| formula | space group | functional | remark | result |
|---|---|---|---|---|
| Ti₄BN₃ | C2/m | DFT-r2SCAN | - | unit-cell volume (Z = 2) 158.4 Å³ |
| GeSi3O8 | P312 | MACE-MPA-0+D3(BJ) (machine-learned potential) | - | volume of the unit cell (24 atoms) 389.6 Å³; volume per atom 16.23 Å³ |
| Ba₃GeO | Imma | BEEF-vdW | - | unit cell volume 635.7 Å³; number of atoms in the cell 20 |
| intermetallic Ag₃Sn | P6₃/mmc | optB88-vdW | - | volume of the conventional unit cell (8 atoms) 156.9 Å³ |
| SnSi11 | R3 | DFT (LDA) | - | volume of the unit cell (hexagonal axes) 742.2 Å³; number of formula units Z 3 |
| strontium lead fluoride SrPbF₆ | R3̄ | r2SCAN+rVV10 | - | unit cell volume (hexagonal axes, Z = 3) 316.3 Å³ |
| InAlPAs | Cm | DFT-r2SCAN | - | unit cell volume (16 atoms) 386.3 Å³; volume per atom 24.14 Å³ |
| Zn(H₂PO₂)₂ | Pmma | r2SCAN+rVV10 | - | volume of the conventional unit cell (Z = 2) 247.1 Å³ |
| Pd4Ag2Au | C2 | DFT-PBEsol | - | unit cell volume (28 atoms) 431.6 Å³ |
| intermetallic Ir₂MgGa | Fm3̄m | DFT (LDA) | - | unit-cell volume (Z = 4) 220.2 Å³ |
| tin molybdenum sulfide SnMo₃S₈ | P6̄m2 | GFN1-xTB (tight binding) | doubtful: it relaxed to a cell whose proportions differ from the given one's by over 8% | unit cell volume (12 atoms) 210.1 Å³ |
| L12 Mn3Ge | Pm-3m | DFT-PBEsol | - | unit-cell volume 46.37 Å³; number of formula units Z 1 |
| CsNaZnO2 | C2/c | SevenNet-0 (machine-learned potential) | - | volume of the unit cell 347.6 Å³; number of atoms in the cell 20; volume per atom 17.38 Å³ |
| lithium strontium titanium oxide Li₂SrTiO₄ | I4̄2m | DFT-HSE06 | - | unit cell volume (16 atoms) 192.5 Å³ |
| TlSiTe₂ | P4̄2₁c | r2SCAN+rVV10 | - | unit cell volume (32 atoms) 1054 Å³ |
| Ge₂SiO₆ | C2 | r2SCANh | - | cell volume 236.9 Å³; number of atoms in the cell 18 |
| Ti2Ni7 | Fmmm | PET-OMat-S (machine-learned potential) | - | unit cell volume (36 atoms) 426.8 Å³ |
| Mg6GeO8 | Fm-3m | DFT-HSE06 | - | cell volume V 588.2 Å³; number of atoms in the cell 60 |
| cesium iron fluoride Cs₃Fe₂F₇ | I4/mmm | PBE+U | - | unit-cell volume (Z = 2) 448.8 Å³ |
| ReAsSe | Pmn2₁ | r2SCAN+rVV10 | - | unit cell volume 106.2 Å³; number of atoms in the cell 6; volume per atom 17.70 Å³ |
| Nd2Ti2O7 | I4/mmm | DFT-r2SCAN | - | cell volume (22 atoms) 312.6 Å³ |
| intermetallic Pt₃AlNi₄ | Pmm2 | DFT-PBEsol | - | conventional cell volume 101.1 Å³; number of atoms in the cell 8; volume per atom 12.64 Å³ |
| copper niobium sulfide Cu₃NbS₄ | I4̄2m | PET-OMAD-S (machine-learned potential) | - | volume of the unit cell (16 atoms) 289.1 Å³ |
| In7As4Sb3 | R3 | DFT-PBEsol | - | cell volume (hexagonal axes, Z = 3) 1294 Å³; volume per atom 30.81 Å³ |
| NiCuRu | P3m1 | DFT-r2SCAN | - | cell volume V (Z = 1) 36.12 Å³; volume per atom 12.04 Å³ |
| intermetallic Au₄Cu₃ | I4/mmm | SevenNet-l3i5 (machine-learned potential) | - | volume of the unit cell (Z = 2) 216.4 Å³ |
| Pb₃Sn₃S₂Te₄ | P4mm | DFT-PBEsol | - | unit-cell volume (Z = 1) 359.6 Å³ |
| indium gallium oxide InGaO₃ | R3c | SevenNet-l3i5 (machine-learned potential) | - | unit-cell volume (hexagonal axes, 30 atoms) 345.2 Å³; volume per atom 11.51 Å³ |
| Ga₄Al₃SbAs₆ | R3m | DFT-r2SCAN | - | volume of the unit cell (hexagonal axes) 995.7 Å³; number of atoms in the cell 42 |
| Ni₆SiGa | P4/mmm | HISS | doubtful | unit cell volume 86.79 Å³; number of atoms in the cell 8 |
| manganese cobalt oxide Mn₂CoO₆ | P3̄1m | rVV10 | doubtful | volume of the unit cell (9 atoms) 93.37 Å³ |
| YIn | R-3m | DFT-PBEsol | - | unit-cell volume (hexagonal axes, 6 atoms) 152.7 Å³ |